Computed values

r2SCAN gives InSr4Si3 (Pmm2) a 5s-projected electron count per In site in the occupied bands of 1.4, a mean energy of the filled indium 5s states measured from the Fermi level of -5.44 eV, a 5p-projected electron count per In site in the occupied bands of 2.8, a mean energy of the filled indium 5p states measured from the Fermi level of -1.69 eV, a 3p-projected electron count per Si site in the occupied bands of 3.6 and a mean energy of the filled silicon 3p states measured from the Fermi level of -2.09 eV.
r2SCAN+rVV10 predicts that Bi4Pd3RhSr2 (P-4m2) has a 6p-projected electron count per Bi site in the occupied bands of 3.6 and a mean energy of the filled bismuth 6p states measured from the Fermi level of -3.21 eV.
r2SCAN predicts that Np2PaS6 (Immm) has a 6d-projected electron count per Pa site in the occupied bands of 2.6, a 5f-projected electron count per Pa site in the occupied bands of 1.7, a mean energy of the filled protactinium 5f states measured from the Fermi level of -2.28 eV, a 6d-projected electron count per Np site in the occupied bands of 2.0, a 5f-projected electron count per Np site in the occupied bands of 4.1 and a mean energy of the filled neptunium 5f states measured from the Fermi level of -0.91 eV.
r2SCAN+rVV10 predicts that C13H13N4O7P (P-1) has a 2p-projected electron count per C site in the occupied bands of 2.7, a normalized first moment of the occupied C 2p projected density of states about the VBM of -5.18 eV, a 1s-projected electron count per H site in the occupied bands of 0.6, a normalized first moment of the occupied H 1s projected density of states about the VBM of -5.75 eV, a 3p-projected electron count per P site in the occupied bands of 1.3 and a normalized first moment of the occupied P 3p projected density of states about the VBM of -6.93 eV.